{"formula": "LiPtAl2", "sg": "Fm-3m", "xc": "r²SCAN, harmonic, at constant volume", "harmonic vibrational heat capacity at 298 K calculated with r2SCAN [J/(mol K)]": 86.0}
{"formula": "anti-K2NiF4-type Ca4Sb2O", "xc": "r²SCAN+rVV10, harmonic, at constant volume", "harmonic vibrational heat capacity at 298 K calculated with r2SCAN [J/(mol K)]": 162.4}
{"formula": "YPtSb", "sg": "F-43m", "xc": "r²SCAN+rVV10, harmonic, at constant volume", "harmonic vibrational heat capacity at 298 K calculated with r2SCAN [J/(mol K)]": 72.0}
{"formula": "barium orthotitanate (Ba2TiO4)", "sg": "C2/m, monoclinic", "xc": "r²SCAN, harmonic, at constant volume", "harmonic vibrational heat capacity at 298 K calculated with r2SCAN [J/(mol K)]": 143.5, "lab value": "Ba2TiO4 (P21/c): heat capacity = 145.59 J/(mol K) (298 K)"}
{"formula": "BaZn7S8", "sg": "P-4m2, tetragonal", "xc": "r²SCAN, harmonic, at constant volume", "harmonic vibrational heat capacity at 298 K calculated with r2SCAN [J/(mol K)]": 363}
{"formula": "Ac8(AsO3)7(AsO4)", "sg": "P1, triclinic", "xc": "r²SCAN, harmonic, at constant volume", "harmonic vibrational heat capacity at 298 K calculated with r2SCAN [J/(mol K)]": 816}
{"formula": "BaPtBi", "sg": "P-6m2, hexagonal", "xc": "r²SCAN+rVV10, harmonic, at constant volume", "harmonic vibrational heat capacity at 298 K calculated with r2SCAN [J/(mol K)]": 73.8}
{"formula": "half-Heusler LiMgSb", "xc": "r²SCAN+rVV10, harmonic, at constant volume", "harmonic vibrational heat capacity at 298 K calculated with r2SCAN [J/(mol K)]": 68.4}